DFT results

Within G₀W₀@r2SCAN, BeCO3 in Pma2 (start: r²SCAN) is found to have a smallest vertical quasi-particle gap at the G₀W₀ level with an r²SCAN reference of 10.21 eV and a lowest direct bandgap relative to the fundamental bandgap (one-shot GW from r2SCAN) of 0.24 eV.
F₂OTe in Cmcm (start: r²SCAN) was studied in G₀W₀@r2SCAN, where its smallest vertical quasi-particle gap at the G₀W₀ level with an r²SCAN reference equals 5.97 eV and its lowest direct bandgap relative to the fundamental bandgap (one-shot GW from r2SCAN) equals 0.44 eV.
Ge₃O₈Zn₂ in P4₃32 was studied in G₀W₀@r2SCAN, where its smallest vertical quasi-particle gap at the G₀W₀ level with an r²SCAN reference equals 5.33 eV and its lowest direct bandgap relative to the fundamental bandgap (one-shot GW from r2SCAN) equals 0.07 eV.
calcite-type AlBO₃ in R3̄c was studied in G₀W₀@r2SCAN, where its smallest vertical quasi-particle gap at the G₀W₀ level with an r²SCAN reference equals 9.56 eV and its lowest direct bandgap relative to the fundamental bandgap (one-shot GW from r2SCAN) equals 0.13 eV.
Within G₀W₀@r2SCAN, Cs₄Pb₄Pd in I4̄ (start: r²SCAN) is found to have a smallest vertical quasi-particle gap at the G₀W₀ level with an r²SCAN reference of 0.63 eV and a lowest direct bandgap relative to the fundamental bandgap (one-shot GW from r2SCAN) of 0.00 eV.
SbB5O8F2 in Cmc21 was studied in G₀W₀@r2SCAN, where its smallest vertical quasi-particle gap at the G₀W₀ level with an r²SCAN reference equals 7.77 eV and its lowest direct bandgap relative to the fundamental bandgap (one-shot GW from r2SCAN) equals 0.00 eV.
Within G₀W₀@r2SCAN, SrTiSiO5 in C2/c is found to have a smallest vertical quasi-particle gap at the G₀W₀ level with an r²SCAN reference of 5.31 eV and a lowest direct bandgap relative to the fundamental bandgap (one-shot GW from r2SCAN) of 0.11 eV.
INO in C2/m (start: r²SCAN) was studied in G₀W₀@r2SCAN, where its smallest vertical quasi-particle gap at the G₀W₀ level with an r²SCAN reference equals 1.95 eV and its lowest direct bandgap relative to the fundamental bandgap (one-shot GW from r2SCAN) equals 0.09 eV.
Within G₀W₀@r2SCAN, BaZnF4 in Cmc21 is found to have a smallest vertical quasi-particle gap at the G₀W₀ level with an r²SCAN reference of 9.00 eV and a lowest direct bandgap relative to the fundamental bandgap (one-shot GW from r2SCAN) of 0.06 eV.
B₂F₇Na in R3̄ (start: r²SCAN) was studied in G₀W₀@r2SCAN, where its smallest vertical quasi-particle gap at the G₀W₀ level with an r²SCAN reference equals 14.29 eV and its lowest direct bandgap relative to the fundamental bandgap (one-shot GW from r2SCAN) equals 0.07 eV.
Within G₀W₀@r2SCAN, CsInH4 in R3m (start: r²SCAN) is found to have a smallest vertical quasi-particle gap at the G₀W₀ level with an r²SCAN reference of 7.40 eV and a lowest direct bandgap relative to the fundamental bandgap (one-shot GW from r2SCAN) of 0.21 eV.
Within G₀W₀@r2SCAN, K2PtS2 in Immm (start: r²SCAN) is found to have a smallest vertical quasi-particle gap at the G₀W₀ level with an r²SCAN reference of 3.44 eV and a lowest direct bandgap relative to the fundamental bandgap (one-shot GW from r2SCAN) of 0.65 eV.